{"formula": "FeRu₃Si₄", "sg": "Im3̄m", "xc": "DFT-LDA", "unit-cell volume (16 atoms) [Å³]": 186.8, "volume per atom [Å³]": 11.68}